First-principles data

amorphous Hf48Al30Zr22 oxide by r2SCAN+rVV10 (remark: a learned potential made the glass) → density 7.093 g/cc, elastic modulus 145.290 GPa, average cation CN 5.962, mean nearest-neighbour bond distance 2.049 Å, per-atom formation energy -3.566 eV/atom
non-crystalline Ti60Ta20Zr20 by r²SCAN (remark: a learned potential made the glass; some cells are partly ordered) → density 7.38 g/cc
NaCu5S3 (sodium copper sulfide) (space group C2/c) by r²SCAN → density 4.91 g/cc, energy relative to competing phases 27 meV/atom, energy of cohesion 3.69 eV/atom, density of states at the Fermi level 0.07 per eV per atom
amorphous Zr63Ta20La17 oxide by r2SCAN+rVV10 (remark: a learned potential made the glass) → density 6.18 g/cc
La2O2Te (space group I4/mmm) by r²SCAN → density 6.47 g/cc, energy relative to competing phases -219 meV/atom, energy of cohesion 6.46 eV/atom
Ti6NiPd (space group Pm-3) by r²SCAN → density 6.05 g/cc, energy relative to competing phases 18 meV/atom, energy of cohesion 4.87 eV/atom, density of states at the Fermi level 0.90 per eV per atom
71Al2O3-29B2O3 glass (mol%) by r2SCAN+rVV10 (remark: a learned potential made the glass) → density 2.921 g/cc, elastic modulus 142 GPa, average cation CN 4.30, mean nearest-neighbour bond distance 1.729 Å, per-atom formation energy -3.01 eV/atom
Al2As3In3Sb2 (space group R3m) by r²SCAN → density 4.999 g/cc, mean nearest-neighbour distance 2.597 Å, unit-cell edge length a 4.331 Å, unit-cell edge length c 53.16 Å, avg. NN distance at the Sb site (4 neighbors) 2.713 Å
Mn-Fe compound Mn2Fe (space group I4/mmm) by r²SCAN → density 7.06 g/cc, energy relative to competing phases 50 meV/atom, energy of cohesion 3.66 eV/atom, density of states at the Fermi level 0.72 per eV per atom
BaSrAlTaO6 (space group F-43m) by r²SCAN → density 7.156 g/cc, mean nearest-neighbour distance 2.119 Å, unit-cell edge length a 7.889 Å, average distance between Sr and its 12 nearest neighbours 2.789 Å, average distance between Ba and its 12 nearest neighbours 2.789 Å
Mn-Fe-Co compound MnFeCo2 (space group Fm-3m) by OFR2 → density 8.43 g/cc, density of states at the Fermi level 0.44 per eV per atom
Pb11InSn4Te16 (space group Cm) by HSEsol → density 7.84 g/cc, energy relative to competing phases 20 meV/atom
ZnZrN (zinc zirconium nitride) (space group Pbcm) by r²SCAN → density 7.38 g/cc, energy relative to competing phases 48 meV/atom, energy of cohesion 5.24 eV/atom, density of states at the Fermi level 0.27 per eV per atom
Sr-Nb-Ir-Al compound SrNbIr2Al (space group I-4m2) by r²SCAN → density 9.799 g/cc, mean nearest-neighbour distance 2.720 Å, unit-cell edge length a 4.257 Å, unit-cell edge length c 11.07 Å, avg. NN distance at the Nb site (4 neighbors) 2.578 Å
ZnW2O5 (zinc tungsten oxide) (space group Cmmm) by r²SCAN → density 8.83 g/cc, energy relative to competing phases 376 meV/atom, energy of cohesion 5.58 eV/atom, density of states at the Fermi level 0.30 per eV per atom
PdZrF8 (space group Pca21) by r2SCAN+rVV10 → density 4.50 g/cc, energy relative to competing phases 39 meV/atom, energy of cohesion 4.45 eV/atom